Hf₄ScN₅ (space group #166), H interstitial
functional: r2SCAN meta-GGA
binding energy Eb of one inserted H atom: -1.44 eV
ΔV_rel(H_i): 3.3 Å3
net spin moment change of the simulation cell after inserting one hydrogen atom: 0.00 μB

ScInTe2 (space group R-3m), interstitial H
functional: r²SCAN+rVV10
binding energy Eb of one inserted H atom: -0.80 eV
ΔV_rel(H_i): -13.8 Å3
net spin moment change of the simulation cell after inserting one hydrogen atom: 0.00 μB

Sn₆InBiTe₈ (space group #6), H interstitial
functional: r2SCAN meta-GGA
remark: may include the filling of a band
binding energy Eb of one inserted H atom: -0.98 eV

Pd2InAl (space group P4/mmm), interstitial H
functional: r2SCAN meta-GGA
binding energy Eb of one inserted H atom: -0.91 eV
ΔV_rel(H_i): 4.7 Å3

Al₁₀Pd₂La (space group #69), H interstitial
functional: r2SCAN meta-GGA
binding energy Eb of one inserted H atom: -0.35 eV
ΔV_rel(H_i): 1.8 Å3
net spin moment change of the simulation cell after inserting one hydrogen atom: 0.00 μB

Sc₃Te₄ (space group #65), H interstitial
functional: r²SCAN+rVV10
binding energy Eb of one inserted H atom: -0.51 eV
ΔV_rel(H_i): 5.5 Å3
net spin moment change of the simulation cell after inserting one hydrogen atom: 0.00 μB

In₃Au₃Sr (space group #59), H interstitial
functional: r2SCAN meta-GGA
binding energy Eb of one inserted H atom: -0.51 eV
ΔV_rel(H_i): 3.6 Å3
net spin moment change of the simulation cell after inserting one hydrogen atom: 0.00 μB